Calculated properties

Q: What does r2SCAN+rVV10 give for Ba5SnCl5 (C2/m)?
A: The ε2 at 0.5 eV excluding the intraband (Drude) term is 6.7, the ε2 at 0.75 eV excluding the intraband (Drude) term is 2.9, the ε2 at 1 eV excluding the intraband (Drude) term is 2.3, the ε2 at 1.25 eV excluding the intraband (Drude) term is 3.4, the ε2 at 1.5 eV excluding the intraband (Drude) term is 4.2 and the ε2 at 2 eV excluding the intraband (Drude) term is 3.7.

Task: estimate the r²SCAN result for Ba3AlSn2O9 (P-3m1).
Answer: ε2 at 0.5 eV excluding the intraband (Drude) term 4.7, ε2 at 0.75 eV excluding the intraband (Drude) term 1.8, ε2 at 1 eV excluding the intraband (Drude) term 0.66, ε2 at 1.25 eV excluding the intraband (Drude) term 1.3, ε2 at 1.5 eV excluding the intraband (Drude) term 0.96 and ε2 at 2 eV excluding the intraband (Drude) term 0.11

Task: estimate the r²SCAN result for NbRhPd2 (P4/mmm).
Answer: ε2 at 0.5 eV excluding the intraband (Drude) term 15, ε2 at 0.75 eV excluding the intraband (Drude) term 23, ε2 at 1 eV excluding the intraband (Drude) term 29, ε2 at 1.25 eV excluding the intraband (Drude) term 45, ε2 at 1.5 eV excluding the intraband (Drude) term 53 and ε2 at 2 eV excluding the intraband (Drude) term 49

Q: What does r²SCAN give for La2Pt4Al5 (Fmmm)?
A: The ε2 at 3 eV excluding the intraband (Drude) term is 11 and the ε2 at 5 eV excluding the intraband (Drude) term is 9.3.

Task: estimate the r²SCAN result for TiNbAl (Pnma).
Answer: ε2 at 3 eV excluding the intraband (Drude) term 20 and ε2 at 5 eV excluding the intraband (Drude) term 7.3

Task: estimate the r²SCAN result for Ti2CrPt (P4/mmm).
Answer: ε2 at 0.5 eV excluding the intraband (Drude) term 48, ε2 at 0.75 eV excluding the intraband (Drude) term 38, ε2 at 1 eV excluding the intraband (Drude) term 31, ε2 at 1.25 eV excluding the intraband (Drude) term 30, ε2 at 1.5 eV excluding the intraband (Drude) term 32 and ε2 at 2 eV excluding the intraband (Drude) term 22

Q: What does r²SCAN give for SrCuGaAl (R3m)?
A: The ε2 at 0.5 eV excluding the intraband (Drude) term is 24, the ε2 at 0.75 eV excluding the intraband (Drude) term is 15, the ε2 at 1 eV excluding the intraband (Drude) term is 21, the ε2 at 1.25 eV excluding the intraband (Drude) term is 34, the ε2 at 1.5 eV excluding the intraband (Drude) term is 18 and the ε2 at 2 eV excluding the intraband (Drude) term is 11.

Task: estimate the r²SCAN result for SrCa2Al2Ge2 (Immm).
Answer: ε2 at 0.5 eV excluding the intraband (Drude) term 0.62, ε2 at 0.75 eV excluding the intraband (Drude) term 7.3, ε2 at 1 eV excluding the intraband (Drude) term 9.0, ε2 at 1.25 eV excluding the intraband (Drude) term 9.6, ε2 at 1.5 eV excluding the intraband (Drude) term 9.1 and ε2 at 2 eV excluding the intraband (Drude) term 15

Task: estimate the r²SCAN result for MoRhPd2 (P4mm).
Answer: ε2 at 0.5 eV excluding the intraband (Drude) term 96, ε2 at 0.75 eV excluding the intraband (Drude) term 63, ε2 at 1 eV excluding the intraband (Drude) term 51, ε2 at 1.25 eV excluding the intraband (Drude) term 43, ε2 at 1.5 eV excluding the intraband (Drude) term 36 and ε2 at 2 eV excluding the intraband (Drude) term 33

Q: What does r²SCAN give for MnFeZnN (R3m)?
A: The ε2 at 3 eV excluding the intraband (Drude) term is 13 and the ε2 at 5 eV excluding the intraband (Drude) term is 7.6.

Task: estimate the r²SCAN result for NiRuGe (Cm).
Answer: ε2 at 3 eV excluding the intraband (Drude) term 14 and ε2 at 5 eV excluding the intraband (Drude) term 8.0

Task: estimate the r2SCAN+rVV10 result for Cu2PdTe6 (P-31m).
Answer: ε2 at 0.5 eV excluding the intraband (Drude) term 124, ε2 at 0.75 eV excluding the intraband (Drude) term 69, ε2 at 1 eV excluding the intraband (Drude) term 59, ε2 at 1.25 eV excluding the intraband (Drude) term 48, ε2 at 1.5 eV excluding the intraband (Drude) term 32 and ε2 at 2 eV excluding the intraband (Drude) term 14

Q: What does r²SCAN give for Sr2PdSn (Amm2)?
A: The ε2 at 3 eV excluding the intraband (Drude) term is 7.0 and the ε2 at 5 eV excluding the intraband (Drude) term is 4.8.

Q: What does r²SCAN give for La2Sc2Si2O (I4/mmm)?
A: The ε2 at 0.5 eV excluding the intraband (Drude) term is 28, the ε2 at 0.75 eV excluding the intraband (Drude) term is 16, the ε2 at 1 eV excluding the intraband (Drude) term is 16, the ε2 at 1.25 eV excluding the intraband (Drude) term is 17, the ε2 at 1.5 eV excluding the intraband (Drude) term is 17 and the ε2 at 2 eV excluding the intraband (Drude) term is 14.

Q: What does r²SCAN give for KAu3Si2 (C2/m)?
A: The ε2 at 3 eV excluding the intraband (Drude) term is 13 and the ε2 at 5 eV excluding the intraband (Drude) term is 6.6.

Task: estimate the r2SCAN+rVV10 result for NaCuTeSe3 (P2_1/m).
Answer: ε2 at 3 eV excluding the intraband (Drude) term 15 and ε2 at 5 eV excluding the intraband (Drude) term 5.1